Simulation summary

BaPd3Zn2 (P6/mmm) was studied in r2SCAN meta-GGA, where its energy above hull (E_hull) equals 0.0 meV atom⁻¹, its E_coh per atom equals 3.54 eV atom⁻¹, its DOS(EF) equals 0.28 per eV per atom, its bare electronic specific heat coefficient γ equals 3.96 mJ/(mol K²) and its volumetric mass density equals 8.58 g/cm³.